compound; symmetry; functional; result
Zr5Sn3Si; P6_3/mcm, No. 193; r²SCAN; volume of the unit cell (18 atoms) 383.0 Å³
InSn2I5; I4/mcm, No. 140; r²SCAN+rVV10; "volume of the unit cell 1170 Å³; number of atoms in the cell 32; volume per atom 36.56 Å³"
Mn2FeCl6; P2_12_12, No. 18; r²SCAN+U+rVV10; unit cell volume (18 atoms) 387.9 Å³
Ca2Zn3CdSe4Te2; P1, No. 1; r²SCAN; "conventional cell volume 323.9 Å³; number of atoms in the cell 12"
CsRbLi4Bi2; Pmm2, No. 25; HSE; "cell volume 259.7 Å³; number of formula units Z 1"
GeZrTi2O8; Imm2, No. 44; SevenNet-0 (machine-learned potential); "cell volume 267.3 Å³; number of formula units Z 2; volume per atom 11.14 Å³"
LaAu4In3; R-3m, No. 166; r²SCAN; "volume of the unit cell (hexagonal axes) 538.8 Å³; number of formula units Z 3"
Mg5Y; P4/mmm, No. 123; WC; "unit cell volume 142.0 Å³; number of formula units Z 1"
Na2TiPoO6; R3, No. 146; r²SCAN; "unit cell volume (hexagonal axes, 30 atoms) 392.7 Å³; volume per atom 13.09 Å³"
CuSi2P3; Cm, No. 8; GGA-PBEsol; conventional cell volume (Z = 2) 212.1 Å³
DyPd3Be2; P6/mmm, No. 191; r²SCAN; "volume of the conventional unit cell 88.68 Å³; number of atoms in the cell 6"
Pd3Ni3In2Sb2; Pmm2, No. 25; PET-OMat-S (machine-learned potential); cell volume (Z = 1) 177.8 Å³
Sr2HfTiO6; P4/mcc, No. 124; MACE-MPA-0 (machine-learned potential); "unit-cell volume 261.9 Å³; number of formula units Z 2"
Rb2NbCl3F; Immm; HSE; "volume of the conventional unit cell 367.5 Å³; number of formula units Z 2"
CoSn2; Fm-3m, No. 225; GGA-PBEsol; "unit cell volume (Z = 4) 228.8 Å³; volume per atom 19.06 Å³"
Mg3Al2P4; C2/c, No. 15; SevenNet-0 (machine-learned potential); "unit-cell volume 721.3 Å³; number of formula units Z 4; volume per atom 20.04 Å³"